We ran r²SCAN+rVV10 on Bi2SeS2 in R3m and found that its ρ$_{calc}$ is 6.88 g/cm^3, its ΔE vs. competing phases is 17 meV atom⁻¹ and its E$_{coh}$ per atom is 3.22 eV atom⁻¹.

We ran r2SCAN on As1 Br1 Hg3 S4 in P6$_{3}$mc and found that its Hg root mean square displacement (1D RMSD) at 298 K is 0.182 Å, its As root mean square displacement (1D RMSD) at 298 K is 0.130 Å, its S root mean square displacement (1D RMSD) at 298 K is 0.140 Å and its Br root mean square displacement (1D RMSD) at 298 K is 0.155 Å.

We ran r²SCAN+rVV10 on I4/mmm In(001) on P213 CoSi(100) and found that its work of separation is 1.87 J/m², its smallest cross-interface atomic separation is 2.57 Å and its Φ(In) − Φ(CoSi) is -0.675 eV.

When Mo2 O4 Zn1 in Ima2 is calculated with r2SCAN, the volume per atom is 11 Å3/atom.

When Ba1 Bi1 I1 O2 in I4mm is calculated with evGW0@r²SCAN, the calculated energy band gap is 3.0 eV.

When Pd1 Rb2 Se2 in Immm is calculated with r²SCAN+rVV10 shifted to the HSE06 gap, the refractive index n$_{a}$ at 589 nm is 3.17, the n$_{b}$(589 nm) is 2.64 and the refractive index for 589 nm light polarised parallel to the c-axis is 2.07.

In the lab, CaRh2 (Fd-3m) shows a band gap of 0 eV (C15, a metal, no gap). We ran HSEsol on C15 CaRh$_{2}$ and found that its calculated energy band gap is 0.0 eV.

When Sm1 Tl3 in Pm$\bar{3}$m is calculated with r2SCAN, the number of 5d electrons per samarium atom in filled states is 2.3, the samarium 5d band centre (filled states only, Fermi level at zero) is -2.02 eV, the number of 6s electrons per thallium atom in filled states is 1.4, the thallium 6s band centre (filled states only, Fermi level at zero) is -6.26 eV, the number of 6p electrons per thallium atom in filled states is 1.8 and the thallium 6p band centre (filled states only, Fermi level at zero) is -2.70 eV.